DFT results

crystal & space group & functional & result \\
\hline
YSc3 & Imm2 & DFT-r2SCAN & V$_{zz}$ at the Y nucleus 1.05 ×10²¹ V/m²; asymmetry parameter of the electric field gradient at Y 0.61 \\
Ra$_{2}$PoO & P4/nmm & r2SCAN+rVV10 & V$_{zz}$ at the Po nucleus -4.06 ×10²¹ V/m²; asymmetry parameter of the electric field gradient at Po 0.00; V$_{zz}$ at the O nucleus -1.40 ×10²¹ V/m²; asymmetry parameter of the electric field gradient at O 0.00; abs(C$_{Q}$) for O 0.870 MHz; maximum oxygen nuclear quadrupole resonance (NQR) frequency 0.261 MHz \\
Nb3Rh2In3 & P-62m & DFT-r2SCAN & V$_{zz}$ at the Nb nucleus 12.3 ×10²¹ V/m²; asymmetry parameter of the electric field gradient at Nb 0.44; abs(C$_{Q}$) for Nb 95.3 MHz; maximum niobium nuclear quadrupole resonance (NQR) frequency 15.6 MHz; V$_{zz}$ at the Rh nucleus 0.98 ×10²¹ V/m²; asymmetry parameter of the electric field gradient at Rh 0.00 \\
ZnPdHf$_{2}$ & P4/mmm & DFT-r2SCAN & V$_{zz}$ at the Hf nucleus -2.65 ×10²¹ V/m²; asymmetry parameter of the electric field gradient at Hf 0.00; abs(C$_{Q}$) for Hf 216 MHz; maximum hafnium nuclear quadrupole resonance (NQR) frequency 46.3 MHz; V$_{zz}$ at the Pd nucleus -6.73 ×10²¹ V/m²; asymmetry parameter of the electric field gradient at Pd 0.00 \\
MnSrBaSe$_{3}$ & Pnma & r2SCAN+rVV10 & V$_{zz}$ at the Ba nucleus -5.85 ×10²¹ V/m²; asymmetry parameter of the electric field gradient at Ba 0.85; abs(C$_{Q}$) for Ba 33.4 MHz; maximum barium nuclear quadrupole resonance (NQR) frequency 18.6 MHz; V$_{zz}$ at the Sr nucleus -2.00 ×10²¹ V/m²; asymmetry parameter of the electric field gradient at Sr 0.39 \\
La3Co2Ga4 & C2/m & DFT-r2SCAN & V$_{zz}$ at the Co nucleus 3.86 ×10²¹ V/m²; asymmetry parameter of the electric field gradient at Co 0.27; abs(C$_{Q}$) for Co 39.2 MHz; maximum cobalt nuclear quadrupole resonance (NQR) frequency 8.33 MHz \\
Ru$_{2}$PtO$_{6}$ & P$\bar{3}$m1 & DFT-r2SCAN & V$_{zz}$ at the Ru nucleus 15.3 ×10²¹ V/m²; asymmetry parameter of the electric field gradient at Ru 0.38; abs(C$_{Q}$) for Ru 171 MHz; maximum ruthenium nuclear quadrupole resonance (NQR) frequency 49.9 MHz \\
ThCu$_{2}$K$_{2}$S$_{4}$ & C2/m & DFT-r2SCAN & V$_{zz}$ at the K nucleus -0.78 ×10²¹ V/m²; asymmetry parameter of the electric field gradient at K 0.43; abs(C$_{Q}$) for K 1.14 MHz; maximum potassium nuclear quadrupole resonance (NQR) frequency 0.587 MHz; V$_{zz}$ at the Cu nucleus 1.13 ×10²¹ V/m²; asymmetry parameter of the electric field gradient at Cu 0.77 \\